DFT results

| crystal | space group | method | result |
|---|---|---|---|
| BaSrCu2Ga2 | P-3m1 | r²SCAN | D_calc 5.383 g/cm^3; mean nearest-neighbor separation 2.799 Å; length of lattice vector a 4.314 Å; lattice constant c 9.407 Å; ⟨dNN⟩ (Cu site, 3-fold coordination) 2.491 Å |
| InGaAs2 (indium gallium arsenide) | P3m1 | r²SCAN | D_calc 5.418 g/cm^3; mean nearest-neighbor separation 2.507 Å; length of lattice vector a 4.151 Å; lattice constant c 6.867 Å; ⟨dNN⟩ (As site, 4-fold coordination) 2.555 Å |
| Ag2GaBSe4 | I-4 | r²SCAN | D_calc 5.785 g/cm^3; mean nearest-neighbor separation 2.267 Å; length of lattice vector a 5.884 Å; lattice constant c 10.15 Å; mean Se NN distance 2.078 Å |
| Sr3Y8CrF32 (strontium yttrium chromium fluoride) | Cm | r2SCAN0 | D_calc 4.62 g/cm^3 |